{"compound": "Hf3Zr7 intermetallic", "space_group": "No. 71", "method": "r²SCAN", "E_form [eV/atom]": 0.1}
{"compound": "Mg2InN (magnesium indium nitride)", "space_group": "No. 166", "method": "HSE", "E_form [eV/atom]": -0.5}
{"compound": "Na2BaThTe4 (sodium barium thorium telluride)", "space_group": "No. 10", "method": "r2SCAN+rVV10", "E_form [eV/atom]": -1.5}
{"compound": "Nb3Se5 (niobium selenide)", "space_group": "No. 1", "method": "r²SCAN", "E_form [eV/atom]": -1.0}
{"compound": "Zn5S2Se2Te", "space_group": "No. 160", "method": "r²SCAN", "E_form [eV/atom]": -0.8}
{"compound": "cerium monosilicide", "space_group": "No. 63", "method": "r²SCAN", "E_form [eV/atom]": -0.8}
{"compound": "technetium mononitride", "space_group": "No. 221", "method": "r²SCAN", "E_form [eV/atom]": -0.1}
{"compound": "Sr2V0.733Rh0.267O4", "space_group": "No. 139", "system": "substitutionally disordered alloy", "method": "r2SCAN+U", "E_form [eV/atom]": -2.8}
{"compound": "SrMgCu2Ag2 intermetallic", "space_group": "No. 164", "method": "r²SCAN", "E_form [eV/atom]": -0.1}
{"compound": "rock-salt CsF", "space_group": "Fm-3m", "method": "DFT-LDA", "E_form [eV/atom]": -2.9, "lab value": "formation enthalpy = -553 kJ/mol (298 K)"}
{"compound": "A15 trimolybdenum silicide", "space_group": "No. 223", "method": "WC", "E_form [eV/atom]": -0.3, "lab value": "formation enthalpy = -0.3016 eV/atom (298 K)"}
{"compound": "Tl3UPu2Te6 (thallium uranium plutonium telluride)", "space_group": "No. 12", "method": "r2SCAN+rVV10", "E_form [eV/atom]": -1.0}
{"compound": "MgPt2Cu intermetallic", "space_group": "No. 139", "method": "r²SCAN", "E_form [eV/atom]": -0.6}
{"compound": "PtS", "space_group": "P42/mmc", "method": "r²SCAN", "E_form [eV/atom]": -0.5, "lab value": "formation enthalpy = -81.6 kJ/mol (cooperite)"}
{"compound": "FePd5Ag2 intermetallic", "space_group": "No. 139", "method": "r²SCAN", "E_form [eV/atom]": -0.1}
{"compound": "Y2Cu2Te (yttrium copper telluride)", "space_group": "No. 187", "method": "MS2", "remark": "doubtful: it includes the strain energy of another functional's geometry", "E_form [eV/atom]": -0.7}